First-principles data

Boltzmann equation in the hybrid HSE06 run on cubic Mg3N2 (space group Ia-3), temperature: 300 finished: mean width of the phonons, as a share of their frequency, at 300 K by the Boltzmann equation in HSE06 = 1.09 %